Simulation summary

compound, space group, method, result
Mg2Ge2Se3Te3, Cm, r²SCAN+rVV10, volume of the conventional unit cell 535.9 Å³; number of formula units Z 2
Cu(NH3)2CO3, P2_1/c, r²SCAN+rVV10, volume of the conventional unit cell 420.7 Å³; number of atoms in the cell 52; volume per atom 8.090 Å³